First-principles data

Crystal, Symmetry, Method, Result
CaLaPd5Si2 (calcium lanthanum palladium silicide), "P4/mmm, #123", DFT-r2SCAN, unit cell volume 161.6 Å³; number of formula units Z 1; volume per atom 17.96 Å³
Al2SeS, "R3m, #160", MACE-MPA-0+D3(BJ) (machine-learned potential), unit cell volume (hexagonal axes) 285.8 Å³; number of formula units Z 3
BiAl3O6 (bismuth aluminum oxide), "R3, #146", DFT-r2SCAN, unit cell volume (hexagonal axes) 299.5 Å³; number of formula units Z 3; volume per atom 9.984 Å³
Sr3Ir4Zn2 intermetallic, "C2/m, #12", DFT-r2SCAN, unit cell volume 409.0 Å³; number of atoms in the cell 18